{"formula": "amorphous SiO2", "case": "Cl on O's site, mean over sites", "xc": "HSE06", "remark": "this method failed its lab check; a learned potential made the glass; HSE06 spreads holes too much in silica; only 3 of 6 sites gave a value", "effective Hubbard correlation energy U of the defect in the 0 charge state [eV]": -0.83}
{"formula": "amorphous La2O3", "case": "Ru on La's site, mean over sites", "xc": "HSE06", "remark": "this method failed its lab check; a learned potential made the glass", "effective Hubbard correlation energy U of the defect in the +2 charge state [eV]": 1.41, "effective Hubbard correlation energy U of the defect in the +1 charge state [eV]": 0.35, "effective Hubbard correlation energy U of the defect in the 0 charge state [eV]": 0.59}
{"formula": "Al42.86N14.29O42.86 glass", "case": "carbon substituting for oxygen, site average", "xc": "HSE06", "remark": "this method failed its lab check in oxides; a learned potential made the glass", "effective Hubbard correlation energy U of the defect in the +1 charge state [eV]": 0.26, "effective Hubbard correlation energy U of the defect in the 0 charge state [eV]": 0.51, "effective Hubbard correlation energy U of the defect in the -1 charge state [eV]": 0.32}
{"formula": "Al25O62.5Si12.5 glass", "case": "native oxygen interstitial, site average", "xc": "HSE06", "remark": "this method failed its lab check; a learned potential made the glass; HSE06 spreads holes too much in silica", "effective Hubbard correlation energy U of the defect in the 0 charge state [eV]": 1.36, "effective Hubbard correlation energy U of the defect in the -1 charge state [eV]": -0.47}
{"formula": "Al20La20O60 glass", "case": "interstitial silver atom, site average", "xc": "HSE06", "remark": "this method failed its lab check; a learned potential made the glass", "effective Hubbard correlation energy U of the defect in the +1 charge state [eV]": 3.29, "effective Hubbard correlation energy U of the defect in the 0 charge state [eV]": -0.41}
{"formula": "amorphous ZnSnO3", "case": "interstitial C, mean over sites", "xc": "HSE06", "remark": "this method failed its lab check; a learned potential made the glass; only 1 of 6 sites gave a value", "effective Hubbard correlation energy U of the defect in the +3 charge state [eV]": -1.40, "effective Hubbard correlation energy U of the defect in the -1 charge state [eV]": 0.36}
{"formula": "O71.43Ta28.57 glass", "case": "bismuth substituting for tantalum, site average", "xc": "HSE06", "remark": "this method failed its lab check; a learned potential made the glass; only 1 of 6 sites gave a value", "effective Hubbard correlation energy U of the defect in the -1 charge state [eV]": -0.98, "effective Hubbard correlation energy U of the defect in the -2 charge state [eV]": 3.81}